PET-MAD-S 1.6 (machine-learned potential) run on ZrNbC2 (P4/mmm) finished: conventional cell volume (4 atoms) = 48.31 Å³, volume per atom = 12.08 Å³
PET-OMat-S (machine-learned potential) run on NiPtSi4Ti2 (Pm, No. 6) finished: volume of the conventional unit cell (8 atoms) = 119.1 Å³
r²SCAN run on ThCo3Ni2 (P6/mmm) finished: unit cell volume (6 atoms) = 84.12 Å³, volume per atom = 14.02 Å³
optB88-vdW run on AlBiNi2 (Pmn2_1, No. 31) finished: cell volume (8 atoms) = 131.9 Å³
r2SCAN+rVV10 run on Sb2YZr (R-3m, No. 166) finished: conventional cell volume (hexagonal axes) = 322.0 Å³, number of atoms in the cell = 12
GGA-PBEsol run on CuAl2-type dichromium boride finished: cell volume = 109.6 Å³, number of atoms in the cell = 12
HSE run on O4SnZr (I4_1md, No. 109) finished: unit cell volume = 298.9 Å³, number of atoms in the cell = 24
GFN1-xTB (tight binding) run on AlGaInP3 (P3m1, No. 156) finished: volume of the unit cell = 139.3 Å³, number of atoms in the cell = 6
GGA-PBE run on NaOCN (R3m) finished: volume of the conventional unit cell (hexagonal axes, Z = 3) = 179.3 Å³
GGA-PBE run on MnCoB8 (P2/m) finished: unit cell volume (Z = 1) = 72.31 Å³
MACE-MPA-0 (machine-learned potential) run on Mo2N3Ti (P-6m2, No. 187) finished: unit cell volume = 119.3 Å³, number of formula units Z = 2
GGA-PBEsol run on CoRuCu4 (R-3m) finished: unit cell volume (hexagonal axes, Z = 3) = 251.7 Å³, volume per atom = 13.98 Å³